Calculated properties

Ag3F7Hf (R3m) was studied in DFT (LDA), where its cell volume V (hexagonal axes, 33 atoms) equals 429.8 Å³.
BiFeMnO6Sb (R3) was studied in PET-OMat-S (machine-learned potential), where its volume of the unit cell (hexagonal axes) equals 391.0 Å³, its number of formula units Z equals 3 and its volume per atom equals 13.03 Å³.
Within DFT-PBEsol, TaMoN2 (P-3m1) is found to have a unit cell volume (4 atoms) of 40.71 Å³.
Mg2N4SiSn (C2) was studied in DFT-r2SCAN, where its unit cell volume equals 388.7 Å³ and its number of atoms in the cell equals 32.